Computed values

Formula	Space group	Functional	Vzz(Al) [×10²¹ V/m²]	EFG asymmetry parameter η at the Al site	Al quadrupolar coupling magnitude [MHz]	Position of the highest-frequency peak in the aluminum NQR spectrum [MHz]	Vzz(Mo) [×10²¹ V/m²]	EFG asymmetry parameter η at the Mo site
lacunar spinel Mo4AlS8	F-43m	DFT (r2SCAN)	0.23	0.00	0.808	0.242	3.34	0.00